Computed values

| Crystal | Symmetry | System | Theory | Remark | Result |
|---|---|---|---|---|---|
| SnGa2Sc8 | C2/m | - | r2SCAN | - | T_MF 314 K; θ_CW 313 K |
| BiCuO2 | P21/m | - | PBEsol | - | atomic volume 15.9 Å³ per atom |
| SbOF3 | Imma | - | r²SCAN+rVV10 | - | electron effective mass along a 0.40 m_e; electron effective mass along [010] 0.65 m_e; electron effective mass along the c axis 0.75 m_e |
| LaNiZn2Ga | P4/mmm | - | r2SCAN | - | color coordinate L* 79; CIELAB a* -5; CIELAB b* 4; metric chroma C*_ab 7 |
| LaKTe2 | R-3m | (10-14) surface plane | band alignment in G0W0 (on r²SCAN's bands) | about 0.5 eV less on a face of like energy | surface quasiparticle ionisation energy (IE) from G_0W_0 5.66 eV; E_vac − E_CBM (G0W0, most stable face) 2.99 eV |
| wolframite-type NiMoO4 | P2/c | neutral Ni vacancy, Ni-rich | r²SCAN+U | - | formation energy E_f 5.23 eV |
| AlAg2CsF6 | R-3 | - | r2SCAN | - | energy separation between the two highest valence bands 0.00 eV |
| Zr2ZnBaN4 | Cmcm | mobile holes (h⁺) | r²SCAN+SOC | The undoped crystal's own electrons and holes change the coefficient by 10 μV/K or more up to 10¹⁹ per cm³ at 900 K, and the second set's often at heavier doping and lower temperature too. Those values hang on the gap, and on giving electrons and holes the same relaxation time. r2SCAN usually makes a gap too narrow. HSE06 gives these bands a gap of 1.49 eV | largest ratio of power factor to scattering time at 300 K 11 ×10¹⁰ W/(m K² s); largest ratio of power factor to scattering time at 600 K 23 ×10¹⁰ W/(m K² s); largest ratio of power factor to scattering time at 900 K 33 ×10¹⁰ W/(m K² s) |
| CuC10N2H8I2Cl2 | P-1 | - | r²SCAN+rVV10 | - | E_f -0.06 eV per atom |
| Mg2SrP2 | P-3m1 | (10-12) surface plane, terminated by P over Mg, from the bulk band edges | r2SCAN | - | E_vac − E_VBM 4.60 eV |
| ordered Ba0.5Sr0.5Ga2 | F-43m | - | PBEsol | - | D(E) averaged from about 0.2 eV below to about 0.2 eV above E_F 0.562 states/eV per atom; Hill shear modulus 32.12 GPa; isotropic Young's modulus in the Voigt–Reuss–Hill (VRH) scheme 78.25 GPa; elastic stiffness coefficient c11 86.98 GPa; elastic stiffness coefficient c12 25.88 GPa; elastic stiffness coefficient c44 33.22 GPa |
| Zn5Co | Cmmm | - | r2SCAN | - | zz component of the Co electric-field-gradient tensor in its principal axis system 7.58 ×10²¹ V/m²; Co quadrupolar asymmetry parameter η_Q 0.27; magnitude of C_Q(Co) 77.0 MHz; maximum cobalt nuclear quadrupole resonance (NQR) frequency 16.4 MHz |